| crystal | symmetry | theory | result |
|---|---|---|---|
| ordered GaP0.5As0.5 | No. 156 | GGA-PBEsol | cell volume (4 atoms) 85.32 Å³ |
| Al3IrOs | No. 107 | r²SCAN | unit cell volume 136.7 Å³; number of atoms in the cell 10 |
| Fe3TiHfAs2 | No. 160 | HSE | cell volume (hexagonal axes) 278.1 Å³; number of atoms in the cell 21 |
| NiAs-type MgSe | - | HSE12 | unit cell volume (Z = 2) 80.97 Å³; volume per atom 20.24 Å³ |
| ordered PtGe0.25Si0.75 | No. 6 | GGA-PBEsol | volume of the unit cell 121.8 Å³; number of atoms in the cell 8; volume per atom 15.22 Å³ |
| CdHfSiO5 | C2/c | MACE-MPA-0 (machine-learned potential) | unit cell volume 430.9 Å³; number of formula units Z 4 |
| rhombohedral FeBiO3 | No. 161 | MACE-MPA-0 (machine-learned potential) | conventional cell volume (hexagonal axes) 394.0 Å³; number of formula units Z 6; volume per atom 13.13 Å³ |
| Al5Fe6Ge | No. 10 | r²SCAN | unit cell volume (Z = 1) 154.1 Å³; volume per atom 12.84 Å³ |
| In2B3As2Sb3 | R3m | SG4 | cell volume (hexagonal axes) 630.8 Å³; number of formula units Z 3 |
| GeSi4C5 | P3m1 | r²SCAN | unit cell volume 106.4 Å³; number of formula units Z 1 |
| Ni3PdFe3Co | No. 44 | r²SCAN | unit cell volume (Z = 2) 186.8 Å³ |
| ilmenite CdSnO3 | R-3 | MACE-MPA-0 (machine-learned potential) | unit cell volume (hexagonal axes, 30 atoms) 405.8 Å³ |
| Br | No. 12 | PET-MAD-S 1.6+D3(BJ) (machine-learned potential) | unit cell volume 131.9 Å³; number of atoms in the cell 4; volume per atom 32.97 Å³ |
| Al2Ca3Si3O12 garnet | - | AM05 | unit cell volume 1669 Å³; number of formula units Z 8 |
| Ir2Os2Mo | No. 166 | LDA | unit cell volume (hexagonal axes) 210.4 Å³; number of atoms in the cell 15 |
| Sr3LaH9 | Pmma | r²SCAN | cell volume (Z = 2) 381.9 Å³ |
| NiCaGe3 | No. 107 | r²SCAN | conventional cell volume 180.5 Å³; number of atoms in the cell 10 |
| PdLa2Si3 | No. 5 | HSE | unit cell volume 259.7 Å³; number of formula units Z 2 |
| Ga3AlP2Bi2 | No. 160 | PET-OMat-S (machine-learned potential) | volume of the conventional unit cell (hexagonal axes, 24 atoms) 646.7 Å³ |
| IrZr4Si | No. 124 | r²SCAN | conventional cell volume 238.8 Å³; number of formula units Z 2 |
| hexagonal Li3P | P63/mmc | GGA-PBEsol | volume of the conventional unit cell 117.1 Å³; number of atoms in the cell 8 |
| FeInO3 | No. 221 | GGA-PBEsol | unit-cell volume (5 atoms) 52.07 Å³; volume per atom 10.41 Å³ |
| Cu2Mg2Ba | No. 139 | r²SCAN | unit-cell volume 235.9 Å³; number of atoms in the cell 10 |
| TaFeMn2O6 | No. 146 | r²SCAN | unit cell volume (hexagonal axes, 30 atoms) 333.6 Å³; volume per atom 11.12 Å³ |
| WVTi3Si3 | No. 182 | optB88-vdW | unit cell volume 238.2 Å³; number of formula units Z 2 |
| Ta3B2 | No. 127 | SG4 | unit cell volume 124.3 Å³; number of formula units Z 2 |
| ZnCu2SiSe4 | No. 31 | r2SCAN+rVV10 | unit cell volume (Z = 2) 333.4 Å³ |
| CoNi4O5 | No. 87 | r2SCAN+U | volume of the conventional unit cell 185.0 Å³; number of atoms in the cell 20 |
| Cu2Sr2Li9N5 | No. 65 | r²SCAN | conventional cell volume (Z = 2) 471.6 Å³ |
| LaCs3F6 | No. 148 | r²SCAN | cell volume (hexagonal axes) 1673 Å³; number of atoms in the cell 60 |
| clinopyroxene MgCaGe2O6 | - | r²SCAN | unit-cell volume 474.8 Å³; number of atoms in the cell 40; volume per atom 11.87 Å³ |
| BiNiO4 | I41md | r²SCAN | unit-cell volume (24 atoms) 279.1 Å³; volume per atom 11.63 Å³ |